1. Cl5 Eu2 (C2/c, no. 15): r²SCAN+rVV10 first-neighbor distance r(Eu–Cl) 2.78 Å
2. Ac2 Cu1 S6 U1 (C2/m, no. 12): r2SCAN first-neighbor distance r(Cu–S) 2.43 Å, first-neighbor distance r(U–S) 2.60 Å, first-neighbor distance r(Ac–S) 2.97 Å
3. Cr1 Fe2 Ni1 (I4/mmm, no. 139): r2SCAN first-neighbor distance r(Cr–Ni) 2.52 Å, closest Fe–Fe contact distance 2.52 Å
4. CuMg2WO6 (P1): r2SCAN first-neighbor distance r(W–O) 1.81 Å, first-neighbor distance r(Cu–O) 1.88 Å, first-neighbor distance r(Mg–O) 2.01 Å
5. Cs3Tm2BiTe6 (C2/m): r²SCAN+rVV10 first-neighbor distance r(Tm–Te) 3.07 Å, first-neighbor distance r(Bi–Te) 3.14 Å, first-neighbor distance r(Cs–Te) 3.73 Å
6. In1 Rh2 Ti2 (P4/mbm, no. 127): r2SCAN first-neighbor distance r(Ti–Rh) 2.61 Å, first-neighbor distance r(Rh–In) 2.88 Å
7. Zr3Fe5P4 (Pm): r2SCAN first-neighbor distance r(Fe–P) 2.21 Å, first-neighbor distance r(Zr–P) 2.63 Å
8. In2 Se5 (I4/m, no. 87): r²SCAN+rVV10 first-neighbor distance r(In–Se) 2.62 Å, closest Se–Se contact distance 2.67 Å
9. Er1 Rb1 Te3 Zn1 (Cmcm, no. 63): r²SCAN+rVV10 first-neighbor distance r(Zn–Te) 2.63 Å, first-neighbor distance r(Er–Te) 3.05 Å, first-neighbor distance r(Rb–Te) 3.65 Å
10. Ag2 Au1 Te3 (Immm, no. 71): r2SCAN first-neighbor distance r(Au–Te) 2.84 Å, first-neighbor distance r(Ag–Te) 2.90 Å
11. Ge4 Ni1 Sr2 Zn3 (P-4m2, no. 115): r2SCAN first-neighbor distance r(Ni–Ge) 2.50 Å, first-neighbor distance r(Zn–Ge) 2.50 Å, first-neighbor distance r(Sr–Zn) 3.30 Å
12. Al2 Ba2 Ca1 Pt7 (R-3m, no. 166): r2SCAN first-neighbor distance r(Pt–Al) 2.48 Å, closest Pt–Pt contact distance 2.78 Å, first-neighbor distance r(Ca–Al) 3.25 Å, first-neighbor distance r(Ba–Pt) 3.31 Å
13. Mg1 Nb1 Pt6 (P4/mmm, no. 123): r2SCAN first-neighbor distance r(Nb–Pt) 2.76 Å, closest Pt–Pt contact distance 2.76 Å, first-neighbor distance r(Mg–Pt) 2.80 Å
14. As2 Rb2 Si1 (Ibam, no. 72): r²SCAN+rVV10 first-neighbor distance r(Si–As) 2.38 Å, first-neighbor distance r(Rb–As) 3.50 Å
15. O5 P1 Sb1 (Fddd, no. 70): r2SCAN first-neighbor distance r(P–O) 1.53 Å, first-neighbor distance r(Sb–O) 1.89 Å
16. F12 K3 Mn2 Rb1 (P-4m2, no. 115): r²SCAN+U first-neighbor distance r(Mn–F) 1.81 Å, first-neighbor distance r(K–F) 2.87 Å, first-neighbor distance r(Rb–F) 2.92 Å
17. Ta3GeN (Cmcm): r2SCAN first-neighbor distance r(Ta–N) 2.11 Å, first-neighbor distance r(Ta–Ge) 2.63 Å
18. Ag2 Ge1 O4 Sr1 (I222, no. 23): r2SCAN first-neighbor distance r(Ge–O) 1.77 Å, first-neighbor distance r(Ag–O) 2.26 Å, first-neighbor distance r(Sr–O) 2.63 Å
19. Ir3 Sc2 Ti1 (Cmmm, no. 65): r2SCAN first-neighbor distance r(Ti–Ir) 2.63 Å, first-neighbor distance r(Sc–Ir) 2.76 Å
20. Ir5 Ti4 W1 (P4/mmm, no. 123): r2SCAN first-neighbor distance r(Ti–Ir) 2.69 Å, first-neighbor distance r(W–Ir) 2.76 Å
21. Na6 O5 Po1 (I4mm, no. 107): r2SCAN first-neighbor distance r(Po–O) 2.12 Å, first-neighbor distance r(Na–O) 2.22 Å
22. Al3 La4 O10 (I4/mmm, no. 139): r2SCAN first-neighbor distance r(Al–O) 1.89 Å, first-neighbor distance r(La–O) 2.44 Å
23. Au1 Ca4 Zn1 (P4/mmm, no. 123): r2SCAN first-neighbor distance r(Ca–Au) 3.11 Å, first-neighbor distance r(Ca–Zn) 3.15 Å
24. P1 Sb2 Se1 Sr6 (P2_1/c, no. 14): r²SCAN+rVV10 first-neighbor distance r(Sr–P) 2.93 Å, first-neighbor distance r(Sr–Se) 3.03 Å, first-neighbor distance r(Sr–Sb) 3.31 Å
25. Mn2 Pd3 Sb1 (P-3m1, no. 164): r2SCAN first-neighbor distance r(Mn–Pd) 2.64 Å, first-neighbor distance r(Pd–Sb) 2.75 Å
26. Rb2SrU2O7 (I4/mmm): r²SCAN+U first-neighbor distance r(U–O) 1.99 Å, first-neighbor distance r(Rb–O) 2.84 Å, first-neighbor distance r(Sr–O) 2.87 Å
27. In1 Ir1 Se3 (C2/m, no. 12): r2SCAN first-neighbor distance r(Ir–Se) 2.47 Å, first-neighbor distance r(In–Se) 2.59 Å
28. Fe1 La1 Zn11 (C2/m, no. 12): r2SCAN first-neighbor distance r(Fe–Zn) 2.52 Å, closest Zn–Zn contact distance 2.52 Å, first-neighbor distance r(La–Zn) 3.19 Å
29. Cs1 Si1 (P-43n, no. 218): r2SCAN closest Si–Si contact distance 2.41 Å, first-neighbor distance r(Cs–Si) 3.59 Å
30. Mn3(PO4)2 (P21/c): r²SCAN+U first-neighbor distance r(P–O) 1.54 Å, first-neighbor distance r(Mn–O) 2.10 Å
31. Ca1 O6 Pa1 Ra2 (C2/m, no. 12): r2SCAN first-neighbor distance r(Pa–O) 2.15 Å, first-neighbor distance r(Ca–O) 2.32 Å, first-neighbor distance r(Ra–O) 2.83 Å
32. H1 O2 Yb1 (P2_1/m, no. 11): r2SCAN first-neighbor distance r(O–H) 0.96 Å, first-neighbor distance r(Yb–O) 2.23 Å